Computed values

Formula & Symmetry & Functional & Result \\
\hline
monoclinic ScLaO$_3$ & C2/c & DFT (r2SCAN) & volume of the conventional unit cell 532.6 Å³; number of formula units Z 8 \\
tetragonal Ru$_3$Al$_2$Te & P4/nmm & DFT (r2SCAN) & volume of the conventional unit cell (Z = 2) 211.2 Å³ \\
hexagonal ordered W$_{0.5}$Mo$_{0.5}$Te$_2$ & P-6m2 & optB88-vdW & volume of the conventional unit cell 164.4 Å³; number of atoms in the cell 6 \\
hexagonal palladium(II) selenide & P6$_3$/mmc & MACE-MPA-0 (machine-learned potential) & volume of the conventional unit cell 76.53 Å³; number of formula units Z 2 \\
monoclinic Cd$_3$PClI$_2$ & Pm & DFT-PBEsol & volume of the conventional unit cell (Z = 1) 231.3 Å³ \\
Nb5Cu & P2/m & MACE-MPA-0 (machine-learned potential) & volume of the conventional unit cell 103.4 Å³; number of atoms in the cell 6 \\
monoclinic Zn$_2$As$_3$Br & C2/c & DFT (LDA) & volume of the conventional unit cell 508.6 Å³; number of atoms in the cell 24 \\
tetragonal LaRuCoB$_2$ & I-4m2 & SevenNet-l3i5 (machine-learned potential) & volume of the conventional unit cell 145.0 Å³; number of atoms in the cell 10 \\
trigonal InGeTe$_3$ & P-31m & r2SCAN+rVV10 & volume of the conventional unit cell (Z = 2) 319.0 Å³ \\
rhombohedral Ti$_2$Pt$_2$GeSi & R3m & DFT (r2SCAN) & volume of the conventional unit cell (hexagonal axes) 309.6 Å³; number of formula units Z 3 \\
rhombohedral CoAuAg$_2$ & R3m & EAM (force field) & volume of the conventional unit cell (hexagonal axes) 187.2 Å³; number of formula units Z 3 \\
chalcopyrite AgInS2 & I-42d & vdW-DF3-opt2 & volume of the conventional unit cell 392.0 Å³; number of formula units Z 4 \\
rock-salt gallium nitride & Fm-3m & DFT-PBE & volume of the conventional unit cell (8 atoms) 78.78 Å³ \\
orthorhombic Cs$_3$Rb$_3$ZnHg$_2$Te$_3$ & Imm2 & PET-OMat-S (machine-learned potential) & volume of the conventional unit cell 1068 Å³; number of formula units Z 2; volume per atom 44.49 Å³ \\
orthorhombic lanthanum sesquisulfide & Fddd & DFT-PBEsol & volume of the conventional unit cell (Z = 16) 2463 Å³ \\
rhombohedral lithium antimonate & R-3c & PBEsol+U & volume of the conventional unit cell (hexagonal axes) 314.5 Å³; number of formula units Z 6 \\